Simulation summary

compound & symmetry & system & method & remark & E_vac − EF [eV] & experiment \\
\hline
NiPt & I41/amd & (001) surface, 5.7 Å film & PBEsol & - & 5.43 & - \\
LaYSbO2 & I4mm, #107 & (100) surface, film thickness 7.8 Å & r²SCAN & doubtful & 3.19 & - \\
Y5Pd4Si6 & Immm, #71 & (011) surface, Pd-terminated, with Si beneath & r²SCAN & - & 4.01 & - \\
Th & Fm-3m & (331) surface & r²SCAN & - & 3.11 & Th (fcc (α-Th), Fm-3m): work function 3.4 eV \\
TiW4B6 & Cmmm, #65 & (001) surface, TiW2B2-terminated, with W2B4 beneath & r²SCAN & - & 4.64 & - \\
WCo3 & P-6m2, #187 & (10-11) surface, Co-terminated, with Co and Co beneath & r²SCAN & - & 4.83 & - \\
Ta3Te4 & C2/m, #12 & (100) surface, Te-terminated, with Ta beneath & r²SCAN & - & 4.84 & - \\
Nb3Se4 & P63/m & (11-20) surface, ending in Se over Nb and NbSe & r²SCAN & - & 3.72 & - \\
Hf7N8 & P-1, #2 & (11-2) surface & r²SCAN & - & 2.17 & - \\
CaNi5 & P6/mmm, #191 & (10-10) surface, CaNi-terminated, with Ni beneath & r²SCAN & - & 3.24 & - \\
YGe3 & Cmcm, #63 & (131) surface & PBEsol & - & 3.88 & - \\
Y4Al2O & I4/mmm, #139 & (001) surface & r²SCAN & - & 3.06 & - \\
La12MgIn3 & P4/mmm, #123 & (100) surface, terminated by 8 La, with La4MgIn3 beneath & r²SCAN & - & 3.00 & - \\
Ta2Pt & I4/mcm, #140 & (101) surface, film thickness 12.0 Å & mTASK & - & 3.96 & - \\
CaAu2GaGe & P4/nmm, #129 & (100) surface, film thickness 8.6 Å & LDA & - & 4.14 & - \\
La6As3PS2 & C2/m, #12 & (001) surface, As-terminated, with La and S beneath & r²SCAN+rVV10 & - & 4.19 & - \\
OsReO6 & - & 2D sheet, under an in-plane biaxial strain of +0.8% & r²SCAN+rVV10 & doubtful & 6.09 & - \\
Co3P & Cmcm, #63 & (151) surface & r²SCAN & - & 4.62 & - \\
CoAl6 & Cmcm, #63 & (100) surface, non-spin-polarized & r²SCAN & - & 4.23 & - \\
WNi4 & I4/m & (110) surface, ending in Ni over Ni and W & r²SCAN & - & 4.51 & - \\
NiPd6Sb & P4/nmm & (101) surface & r²SCAN & - & 4.68 & - \\
Co3Ni2 & R-3m, #166 & (10-11) surface, film thickness 8.5 Å & LDA & - & 4.71 & - \\
YMnSiN & P4/nmm & (100) surface, 5.4 Å film & PBEsol & - & 3.54 & - \\
Pd6AlSn2 & P-62m & (10-10) surface, 18.2 Å film & PBEsol & - & 4.68 & - \\